Computed values

With r²SCAN+rVV10, we obtain for Na4Bi3VSe8 in #166 a site moments (V) of 1.95 μB. Calculations on Fr3NpCl6 in #12 with r²SCAN+U yield a site moments (Np) of 3.70 μB. Calculations on C7H14CuN4S2 in #4 with r²SCAN+rVV10 yield a site moments (Cu) of 0.62 μB. Calculations on Sc2MoMn5B2 in P4/mbm with r2SCAN meta-GGA yield a site moments (Sc) of -0.35 μB, a site moments (Mo) of -1.24 μB and a site moments (B) of -0.26 μB. Calculations on Ni(BrO4)2·6H2O in #147 with r²SCAN+rVV10 yield a site moments (Ni) of 1.70 μB. Calculations on YHfFe10 in #47 with r2SCAN meta-GGA yield a site moments (Y) of -0.35 μB and a site moments (Hf) of -0.53 μB. With r²SCAN+U+rVV10, we obtain for CsSn2VBr8 in P-1 a site moments (V) of 1.87 μB. Calculations on BaMg2NiZn in #123 with r2SCAN meta-GGA yield a site moments (Ba) of 0.07 μB and a site moments (Ni) of 0.08 μB. With r²SCAN+rVV10, we obtain for C20H16Br2CuN8S2 in #2 a site moments (Cu) of 0.56 μB and a site moments (Br) of 0.10 μB. With r2SCAN meta-GGA, we obtain for TiMnFeAl in #216 a site moments (Ti) of -1.00 μB, a site moments (Mn) of 3.27 μB, a site moments (Fe) of 2.33 μB and a site moments (Al) of -0.08 μB. With r²SCAN+U, we obtain for Li2CaNpF8 in #5 a site moments (Np) of 2.62 μB. With r2SCAN meta-GGA, we obtain for Cs2NpF8 in #139 a site moments (Np) of 0.94 μB. Calculations on Ti3VAl2 in #65 with r2SCAN meta-GGA yield a site moments (V) of 1.23 μB. With r2SCAN meta-GGA, we obtain for Fe2Pd4Au3 in #12 a site moments (Fe) of 3.41 μB. With r2SCAN meta-GGA, we obtain for CoPd4Pt3 in #12 a site moments (Co) of 2.31 μB. Calculations on Y5GaSi2 in #140 with r2SCAN meta-GGA yield a site moments (Ga) of 0.03 μB.